{"formula": "TiP", "sg": "#160", "xc": "PBEsol+DMFT", "Sommerfeld coefficient γ [mJ/(mol K²)]": 1.846}
{"formula": "LaRuGe", "sg": "P4/nmm", "xc": "PBEsol+DMFT", "Sommerfeld coefficient γ [mJ/(mol K²)]": 5.697}
{"formula": "Fe6GaGe", "sg": "P-6m2", "case": "-2% biaxial strain in the (0001) plane", "xc": "PBEsol+DMFT", "Sommerfeld coefficient γ [mJ/(mol K²)]": 197.44}
{"formula": "B11 TiAu", "sg": "#129", "xc": "PBEsol+DMFT", "Sommerfeld coefficient γ [mJ/(mol K²)]": 2.816}
{"formula": "ordered Hf0.75Ti0.25As", "sg": "#156", "xc": "PBEsol+DMFT", "Sommerfeld coefficient γ [mJ/(mol K²)]": 1.544}
{"formula": "L10 VIr", "sg": "P4/mmm", "xc": "PBEsol+DMFT", "Sommerfeld coefficient γ [mJ/(mol K²)]": 6.602}
{"formula": "CdZrNi2", "sg": "#123", "xc": "PBEsol+DMFT", "Sommerfeld coefficient γ [mJ/(mol K²)]": 7.984}
{"formula": "HfNiZn2", "sg": "F-43m", "xc": "PBEsol+DMFT", "Sommerfeld coefficient γ [mJ/(mol K²)]": 4.336}
{"formula": "InMoN2", "sg": "R-3m", "xc": "PBEsol+DMFT", "Sommerfeld coefficient γ [mJ/(mol K²)]": 6.948}
{"formula": "Mg3RuAu2", "sg": "#123", "xc": "PBEsol+DMFT", "Sommerfeld coefficient γ [mJ/(mol K²)]": 7.284}
{"formula": "Ni2Cu3", "sg": "#71", "xc": "PBEsol+DMFT", "Sommerfeld coefficient γ [mJ/(mol K²)]": 14.555}
{"formula": "CaNiPdGeSi", "sg": "#28", "case": "2 + 2 superlattice", "xc": "PBEsol+DMFT", "Sommerfeld coefficient γ [mJ/(mol K²)]": 5.360}
{"formula": "CoIrPt2Cu2", "sg": "#12", "xc": "PBEsol+DMFT", "Sommerfeld coefficient γ [mJ/(mol K²)]": 62.76}
{"formula": "Cr2Rh5Pt", "sg": "#139", "xc": "PBEsol+DMFT", "Sommerfeld coefficient γ [mJ/(mol K²)]": 75.504}
{"formula": "Ni2AuCuSn4", "sg": "P-3m1", "xc": "PBEsol+DMFT", "Sommerfeld coefficient γ [mJ/(mol K²)]": 8.480}
{"formula": "Ti4O5", "sg": "#87", "case": "+2% biaxial strain in the (001) plane, other dimensions held", "xc": "PBEsol+DMFT", "Sommerfeld coefficient γ [mJ/(mol K²)]": 14.562}
{"formula": "Y3PtNi2", "sg": "P4/mmm", "xc": "PBEsol+DMFT", "Sommerfeld coefficient γ [mJ/(mol K²)]": 10.170}
{"formula": "Mg2ScNi9", "sg": "#166", "case": "+2% biaxial strain in the (0001) plane", "xc": "PBEsol+DMFT", "Sommerfeld coefficient γ [mJ/(mol K²)]": 64.68}
{"formula": "FeCo2Al3(110) surface", "sg": "#123", "case": "6.0 Å film", "xc": "PBEsol+DMFT", "Sommerfeld coefficient γ [mJ/(mol K²)]": 101.88}
{"formula": "RuAl8", "sg": "#139", "xc": "PBEsol+DMFT", "Sommerfeld coefficient γ [mJ/(mol K²)]": 9.801}
{"formula": "VIr2Se6", "sg": "C2/m", "xc": "PBEsol+DMFT", "Sommerfeld coefficient γ [mJ/(mol K²)]": 41.535}
{"formula": "Ti2TaVN2", "sg": "P4mm", "xc": "PBEsol+DMFT", "Sommerfeld coefficient γ [mJ/(mol K²)]": 11.826}
{"formula": "ZrPdAuIn", "sg": "#216", "case": "+2% biaxial strain in the (111) plane", "xc": "PBEsol+DMFT", "Sommerfeld coefficient γ [mJ/(mol K²)]": 3.700}
{"formula": "TiIn", "sg": "#123", "xc": "PBEsol+DMFT", "Sommerfeld coefficient γ [mJ/(mol K²)]": 5.512}